Simulation summary

compound & space group & theory & remark & magnetic moment per formula unit [μB] \\
\hline
Tm(OH)2Cl & P2_1/m & vdW-DF-cx & 4f moments left out & 0.00 \\